Computed values

DFT (PBEsol) predicts that Hf3TaC2N2 in P4/mmm has a conventional cell volume of 91.91 Å³ and a number of formula units Z of 1.
r2SCAN+rVV10 gives CsLi2P in R-3m a conventional cell volume (hexagonal axes) of 300.8 Å³ and a number of atoms in the cell of 12.
DFT (r2SCAN) gives Mo3W5Cr in Imm2 a conventional cell volume of 276.4 Å³ and a number of formula units Z of 2.
HSE06+D3 predicts that TiSn3SSe7 in P3m1 has a conventional cell volume (Z = 1) of 302.6 Å³.
rVV10 gives cerium monosilicide in Pnma a conventional cell volume (8 atoms) of 191.0 Å³.
PET-OMat-S (machine-learned potential) gives Cs2CaTe2 in Ibam a conventional cell volume of 1031 Å³ and a number of formula units Z of 4.
hybrid DFT (HSE06) predicts that CsF2 in I4/mmm has a conventional cell volume (Z = 2) of 131.1 Å³.
WC predicts that BaAl2S2Se2 in Cccm has a conventional cell volume (Z = 4) of 744.6 Å³.
Stillinger-Weber (force field) gives ZnHgSSe in Pmm2 a conventional cell volume of 95.71 Å³ and a number of formula units Z of 1.
revTPSS predicts that MgTlO6Cl in P312 has a conventional cell volume of 100.4 Å³ and a number of formula units Z of 1.
PET-OMat-S+D3(BJ) (machine-learned potential) predicts that Ag2ZnSiS4 in Pmn21 has a conventional cell volume (16 atoms) of 326.0 Å³.
DFT (PBEsol) predicts that Sr3Y4O9 in R3 has a conventional cell volume (hexagonal axes, Z = 3) of 758.9 Å³.
r2SCAN+rVV10 gives chloromagnesite (anhydrous magnesium chloride) a conventional cell volume (hexagonal axes) of 199.2 Å³, a number of atoms in the cell of 9 and a volume per atom of 22.13 Å³.
DFT (r2SCAN) predicts that InGa3As2SbP in Pm has a conventional cell volume of 200.3 Å³ and a number of formula units Z of 1.
SevenNet-l3i5 (machine-learned potential) predicts that Ta7CrN8 in P-3m1 has a conventional cell volume (Z = 1) of 171.8 Å³.
DFT (r2SCAN) predicts that La3Cu6Ga5 in Immm has a conventional cell volume (Z = 2) of 507.6 Å³ and a volume per atom of 18.13 Å³.